Computed values

crystal	space group	method	cell volume (12 atoms) [Å³]
Pb2SiGe3	P3m1, No. 156	r²SCAN	329.2